LAK run on ilmenite-type CoTiO3 finished: unit cell volume (hexagonal axes) = 315.3 Å³, number of atoms in the cell = 30
DFT-LDA run on YTaN2O in Ima2 finished: unit cell volume (20 atoms) = 239.5 Å³
EAM (force field) run on D022 TaAl3 in I4/mmm finished: unit cell volume = 134.7 Å³, number of formula units Z = 2, volume per atom = 16.84 Å³
r²SCAN+rVV10 run on PdSiTe in Pca21 finished: unit cell volume (12 atoms) = 239.9 Å³, volume per atom = 19.99 Å³
r²SCAN run on V4Co2Ni3Si3 in C2 finished: unit cell volume = 277.9 Å³, number of atoms in the cell = 24
SevenNet-0 (machine-learned potential) run on Zr6PdZn in Pm-3 finished: unit cell volume (Z = 1) = 166.3 Å³, volume per atom = 20.78 Å³
r²SCAN+rVV10 run on cotunnite-type SnCl2 in Pnma finished: unit cell volume = 314.4 Å³, number of atoms in the cell = 12
DFT-LDA run on ScIn2P2Sb in P-6m2 finished: unit cell volume = 167.0 Å³, number of atoms in the cell = 6, volume per atom = 27.84 Å³
MACE-MPA-0 (machine-learned potential) run on LiZrPtIn in P4/nmm finished: unit cell volume (Z = 2) = 148.0 Å³
r²SCAN run on K6IrF12 in R-3 finished: unit cell volume (hexagonal axes, Z = 3) = 1190 Å³
HSE run on Mo2Ru3Ni in P-6m2 finished: unit cell volume = 83.13 Å³, number of formula units Z = 1
r²SCAN+U run on CsV(SO4)2 in P-3 finished: unit cell volume (Z = 1) = 183.7 Å³
PET-OMAD-S (machine-learned potential) run on YGa in Cmcm finished: unit cell volume = 185.0 Å³, number of atoms in the cell = 8
r²SCAN run on PbB2S4 in I422 finished: unit cell volume (Z = 2) = 270.5 Å³, volume per atom = 19.32 Å³
GGA-PBE run on SbAs in R3m finished: unit cell volume (hexagonal axes, 6 atoms) = 161.0 Å³
PET-OMat-S (machine-learned potential) run on Na6SbPTe8 in Amm2 finished: unit cell volume = 1009 Å³, number of atoms in the cell = 32
GGA-PBEsol run on Mg8Au2Cu4AlGa in P2/m finished: unit cell volume = 263.5 Å³, number of formula units Z = 1, volume per atom = 16.47 Å³
rev-vdW-DF2 run on CO2 in R-3m finished: unit cell volume (hexagonal axes, 9 atoms) = 134.4 Å³
GGA-PBE run on CaGa2Al2 in I4/mmm finished: unit cell volume = 202.2 Å³, number of formula units Z = 2
r²SCAN run on Ca2Ni4SiP3 in P4mm finished: unit cell volume (Z = 1) = 143.2 Å³, volume per atom = 14.32 Å³
GGA-PBEsol run on chalcopyrite CuGaS2 finished: unit cell volume = 292.6 Å³, number of formula units Z = 4, volume per atom = 18.29 Å³
GGA-PBE run on GeSi3O8 in Pmmm finished: unit cell volume (12 atoms) = 101.5 Å³
MACE-MPA-0 (machine-learned potential) run on Nb2MoNi in P4/mmm finished: unit cell volume (4 atoms) = 62.96 Å³
r²SCAN run on Na2HgI4 in P-42m finished: unit cell volume = 305.4 Å³, number of atoms in the cell = 7